First-principles data

GaAlP2 (Cm, No. 8)
functional: PBEsol
unit-cell volume: 488.5 Å³
number of atoms in the cell: 24